Simulation summary

NiSi2P3 (#44) / vdW-DF-C09 / DOS within ~0.2 eV of E_F 0.230 states/eV per atom
TaN (P-62m), at 8 GPa / GGA-PBEsol / DOS within ~0.2 eV of E_F 0.094 states/eV per atom
SnSi9 (#160), constrained to the GeSi9 lattice / DFT-LDA / DOS within ~0.2 eV of E_F 0.079 states/eV per atom
CdScAu (P-62m), on the lattice of MgScAu / r²SCAN / DOS within ~0.2 eV of E_F 0.743 states/eV per atom
(100) SnCdPbTe3 surface (#44), t_film = 6.6 Å / DFT-LDA (remark: doubtful) / DOS within ~0.2 eV of E_F 0.386 states/eV per atom
Fe5Ir (Cmmm) / DFT-LDA / DOS within ~0.2 eV of E_F 0.967 states/eV per atom / spin polarization near the Fermi level 19.98 % / largest atomic spin magnetic moment 2.470 μ_B
GaAg3Ca2 (#8) / r²SCAN / DOS within ~0.2 eV of E_F 0.520 states/eV per atom / isotropically averaged Drude plasma energy 3.836 eV / ⟨ρλ⟩ (orientational average) 16.89 10⁻¹⁶ Ω m²
L12 Pd3Ti, (111)-plane biaxial strain: +1.5%, cell clamped out of plane / HSE (remark: doubtful: the average over energy may be far from the value at the Fermi level itself, and can even change the other way) / DOS within ~0.2 eV of E_F 0.326 states/eV per atom
TaVC (#160) / r²SCAN / DOS within ~0.2 eV of E_F 0.694 states/eV per atom / avg. Fermi velocity v_F 2.756 10⁵ m/s / isotropically averaged Drude plasma energy 3.270 eV / intraband plasma energy for polarisation parallel to the basal plane 3.134 eV / intraband plasma frequency ω_p (E ∥ c) 3.528 eV / ⟨ρλ⟩ (orientational average) 13.87 10⁻¹⁶ Ω m²
IrTa (#129) / HSEsol / DOS within ~0.2 eV of E_F 0.633 states/eV per atom / avg. Fermi velocity v_F 5.449 10⁵ m/s
rutile VO2 (P42/mnm) / DFT-LDA / DOS within ~0.2 eV of E_F 0.530 states/eV per atom / spin polarization near the Fermi level 83.90 % / largest atomic spin magnetic moment 1.113 μ_B
SnZn2Ti (#123) / DFT-LDA / DOS within ~0.2 eV of E_F 0.314 states/eV per atom / avg. Fermi velocity v_F 6.037 10⁵ m/s
NbTi4C4 (#87) / r²SCAN / DOS within ~0.2 eV of E_F 0.399 states/eV per atom
PtIrW2 (#123) / MS2 (remark: doubtful) / DOS within ~0.2 eV of E_F 0.498 states/eV per atom / avg. Fermi velocity v_F 5.402 10⁵ m/s
Pb2CaSbBr2Cl (P4/mmm) / HISS / DOS within ~0.2 eV of E_F 0.078 states/eV per atom
(010) Al5NiRh6 surface (#65), t_film = 6.3 Å / PBEsol+SOC / DOS within ~0.2 eV of E_F 0.796 states/eV per atom / largest atomic spin magnetic moment 0.550 μ_B / largest magnitude of the atomic orbital moment μ_L 0.056 μ_B